Simulation summary

| formula | symmetry | theory | U–S nearest-neighbor distance [Å] | Li–S nearest-neighbor distance [Å] | Ba–S nearest-neighbor distance [Å] |
|---|---|---|---|---|---|
| U2BaLi2S7 | I4/mmm | DFT-r2SCAN | 2.47 | 2.63 | 3.54 |